Simulation summary

Formula; Symmetry; Case; Method; Result
orthorhombic Mg₃Li₅; Cmmm; -; PBEsol; "mean linear thermal expansion coefficient at 300 K 31.68 10⁻⁶/K; mean Grüneisen parameter at 300 K 1.142; heat capacity at constant pressure at 300 K 188.48 J/(mol K); entropy at 298.15 K 218.64 J/(mol K)"
cubic WVRa₂O₆; Fm3̄m; element: V; harmonic phonons (r²SCAN+U, with PBE+U's Born charges); "ratio of the lowest phonon gap's upper edge to its lower (1 if there is no gap) by r2SCAN+U 1.07; zero-point energy by r2SCAN+U 57.7 meV per atom; vibrational entropy at 298 K by r2SCAN+U 229 J/(mol K); harmonic heat capacity at 298 K by r2SCAN+U 201 J/(mol K); mean frequency of V's vibrations by r2SCAN+U 236 cm⁻¹; root-mean-square displacement of V along one axis at 298 K by r2SCAN+U 0.063 Å"